Calculated properties

r2SCAN gives monoclinic Y₂MnScS₆ [#14] a volume of 20 Å^3/atom.
r2SCAN predicts that tetragonal NiRh₂Ir [#139] has a volume of 13 Å^3/atom.
rev-vdW-DF2 gives monoclinic ordered Hf₀.₅Zr₀.₅SSe [#8] (uniaxial [010] strain of +1%) a volume of 24 Å^3/atom.
r²SCAN+D4 gives orthorhombic ordered Ba₀.₅Sr₀.₅O₂ [#65] a volume of 15 Å^3/atom.
r2SCAN predicts that B20 CoGe [P213] has a volume of 12 Å^3/atom.
PBEsol gives rhombohedral ordered CoGa₀.₇₅Al₀.₂₅ [#166] a volume of 11 Å^3/atom.
LDA gives monoclinic InBiS [#12] a volume of 28 Å^3/atom.
r²SCAN+U+rVV10 predicts that monoclinic NiMn₅O₁₂ [#12] has a volume of 10 Å^3/atom.